RbAuC₂ [P4/mmm, No. 123] / DFT (PBEsol) / cell volume V (Z = 1): 102.9 Å³ / volume per atom: 25.72 Å³
Ca₄ZrTa₃N₈ [R-3m, No. 166] / DFT (r2SCAN) / volume of the unit cell (hexagonal axes): 589.9 Å³ / number of formula units Z: 3
SrIr₂Zn [R-3m, No. 166] / DFT (PBEsol) / unit cell volume (hexagonal axes, 12 atoms): 268.9 Å³
Zn2FeCr3O8 [R-3m] / r2SCAN+U / conventional cell volume (hexagonal axes, Z = 3): 438.1 Å³ / volume per atom: 10.43 Å³
Li4V2Ga [Pbam] / DFT (PBE) / conventional cell volume (Z = 2): 257.2 Å³
RuNi [P4/mmm, No. 123] / PET-OMAD-S (machine-learned potential) / volume of the unit cell: 23.87 Å³ / number of atoms in the cell: 2 / volume per atom: 11.93 Å³
C₁₆H₁₇N₃O₃ [P-1, No. 2] / r2SCAN+rVV10 / volume of the conventional unit cell (78 atoms): 725.4 Å³ / volume per atom: 9.300 Å³
V₂TiZr₂N₅ [R3m, No. 160] / DFT (r2SCAN) / cell volume (hexagonal axes): 306.1 Å³ / number of atoms in the cell: 30
Fe3Co3PtNi5 [Pm] / EAM (force field) / unit cell volume: 135.4 Å³ / number of atoms in the cell: 12
V₄O₉ [Pnma, No. 62] / DFT (r2SCAN) / unit cell volume: 600.6 Å³ / number of atoms in the cell: 52
LaRhGa5 [P4/mmm] / DFT (r2SCAN) / cell volume (Z = 1): 136.0 Å³
In₃GaTe₂Se₂ [P3m1, No. 156] / PBE+D3(BJ) / conventional cell volume: 248.6 Å³ / number of formula units Z: 1 / volume per atom: 31.08 Å³